Calculated properties

At the DFT-HSE06 level, tetragonal Cs<sub>2</sub>CaCl<sub>2</sub>I<sub>2</sub> in I4/mmm shows a unit cell dimension a of 5.507 Å and a lattice parameter c of 19.37 Å.
At the r2SCAN+rVV10 level, orthorhombic CsLi<sub>2</sub>TaSe<sub>4</sub> in Ama2 shows an E<sub>hull</sub> of 10 meV per atom, an E<sub>coh</sub> of 4.16 eV atom⁻¹, a volumetric mass density of 4.39 g/cm³ and a formation enthalpy with spin-orbit coupling of -1.259 eV atom⁻¹.
At the DFT-r2SCAN level, Y2Ru3Ge5 in Ibam shows an elastic stiffness constant C<sub>44</sub> of 91.6 GPa, an elastic stiffness constant C<sub>55</sub> of 58.9 GPa and an elastic stiffness constant C<sub>66</sub> of 72.3 GPa.
At the r2SCAN+U+rVV10 level, orthorhombic Tl<sub>3</sub>CoCl<sub>6</sub> in Cmc2<sub>1</sub> shows a mean atomic volume of 29.5 A^3/atom.
At the DFT-HSE06 level, triclinic CsV<sub>2</sub>MoO<sub>8</sub> in P-1 shows a max. abs. magnetic moment per Mo atom (within atomic spheres) of 0.46 μ_B.
According to DFT-HSE06, ZnInGaTe2Se2 in P1 has an electronic part of the relative permittivity (ε<sub>el</sub>) of 7.39, a n of 2.72, a birefringence magnitude of 0.082, a normal-incidence reflectivity from ε<sub>∞</sub> of 0.214 and an electronic polarizability of 32.7 Å³ per formula unit.
At the DFT-r2SCAN level, Ti<sub>2</sub>GaC MAX phase in P6<sub>3</sub>/mmc (calculated at 600 K) shows a phonon frequency at which cumulative κ<sub>lat</sub> reaches 50% of the total of 81 1/cm and a phonon frequency at which cumulative κ<sub>lat</sub> reaches 90% of the total of 247 1/cm.
According to DFT-r2SCAN, monoclinic zinc bichromate (ZnCr<sub>2</sub>O<sub>7</sub>) in P2<sub>1</sub> (remark: elastically unstable) has an elastic stiffness constant C<sub>46</sub> of 0.2 GPa.
At the HSE12s level, tetragonal titanium tritelluride (TiTe<sub>3</sub>) in P4/mmm (lattice fixed to that of SnTe<sub>3</sub>) shows a largest local magnetic moment (spin contribution) of 1.680 μ_B.
According to PET-OMat-S (machine-learned potential), trigonal Ti<sub>5</sub>Ni<sub>7</sub> in P-3m1 has a formation energy per atom of -0.36 eV atom⁻¹.
At the r2SCAN+rVV10 level, rhombohedral KTl<sub>2</sub>S<sub>2</sub> in R-3m shows a Tl–S nearest-neighbor distance of 2.76 Å and a K–S nearest-neighbor distance of 3.16 Å.
According to r2SCAN+rVV10 with HSE06 band edges, P-4m2 AlInP2(100) [zincblende (110)] on P4/nmm LaOF(100) has a VBM of AlInP<sub>2</sub> relative to LaOF of 2.63 eV and a CBM of AlInP<sub>2</sub> relative to LaOF of -1.57 eV.